{"formula": "ScZr2Rh", "sg": "Immm", "xc": "r²SCAN", "energy above hull [meV/atom]": 80, "cohesive energy [eV/atom]": 5.67, "states at Fermi level [per eV per atom]": 0.80, "unenhanced Sommerfeld coefficient [mJ/(mol K²)]": 7.56, "density [g/cm³]": 6.74}
{"formula": "V2Ni3Pt4", "sg": "C2/m", "xc": "r²SCAN", "energy above hull [meV/atom]": 32, "cohesive energy [eV/atom]": 5.53, "states at Fermi level [per eV per atom]": 0.84, "unenhanced Sommerfeld coefficient [mJ/(mol K²)]": 17.82, "density [g/cm³]": 14.91, "formation energy with spin-orbit coupling [eV/atom]": -0.408}